Simulation summary

Ag2SiF6 [No. 12]
functional: r2SCAN
atomic volume: 13.0 Å3/atom

RhPt3Ba2O12 [No. 166]
functional: r2SCAN
shear modulus: 59.2 GPa
E-modulus: 154 GPa
Poisson's ratio σ: 0.30
ρ: 7.75 g/cm^3
inverse volume compressibility: 131 GPa
AU: 0.05